With r²SCAN+rVV10, we obtain for C₉H₇FO₂S in No. 2 an average Bader charge of O of -1.38 e, an average Bader charge of S of 2.63 e and an average Bader charge of F of -0.70 e.
With r²SCAN with HSE06 band edges, we obtain for interstitial H in lanthanum rhodium oxide (LaRhO₃) in No. 62 (in the growth limit that most favours this defect) a defect formation energy with E_F halfway between the VBM and CBM of 1.27 eV.
Calculations on La2BiO5 in P21/c with r2SCAN yield a La 5d partial density of states at the Fermi level per eV per La atom of 0.008, a La 4f partial density of states at the Fermi level per eV per La atom of 0.003, a Bi 6s partial density of states at the Fermi level per eV per Bi atom of 0.092, a Bi 6p partial density of states at the Fermi level per eV per Bi atom of 0.021 and an O 2p partial density of states at the Fermi level per eV per O atom of 0.060.
Calculations on La₂YAg₂ intermetallic in No. 11 with r2SCAN yield a per-atom electron population of the occupied La(5d) states of 2.4, an occupied La 5d band centre relative to E_F of -1.13 eV, a per-atom electron population of the occupied La(4f) states of 0.1, an occupied La 4f band centre relative to E_F of -0.95 eV, a per-atom electron population of the occupied Y(4d) states of 2.0 and an occupied Y 4d band centre relative to E_F of -1.48 eV.
With r2SCAN, we obtain for VMo5Al2 in P-4m2 an Al quadrupolar coupling constant C_Q (absolute value) of 1.01 MHz and a maximum aluminum nuclear quadrupole resonance (NQR) frequency of 0.276 MHz.
Calculations on CrTa₂O₅N in No. 4 with r²SCAN+U yield an energy above the convex hull of 47 meV per atom, a crystal density of 8.33 g/cm^3 and a ΔH_f (incl. SOC) of -2.609 eV atom⁻¹.
With r2SCAN, we obtain for LaYIrGa intermetallic in No. 38 a La 5d partial density of states at the Fermi level per eV per La atom of 0.88, a La 4f partial density of states at the Fermi level per eV per La atom of 0.093, an Y 4d partial density of states at the Fermi level per eV per Y atom of 0.66, an Ir 5d partial density of states at the Fermi level per eV per Ir atom of 0.38, a Ga 4s partial density of states at the Fermi level per eV per Ga atom of 0.016 and a Ga 4p partial density of states at the Fermi level per eV per Ga atom of 0.61.
With r2SCAN, we obtain for MgZr₃Rh₂ intermetallic in No. 99 a Zr 4d partial density of states at the Fermi level per eV per Zr atom of 0.57 and a Rh 4d partial density of states at the Fermi level per eV per Rh atom of 0.45.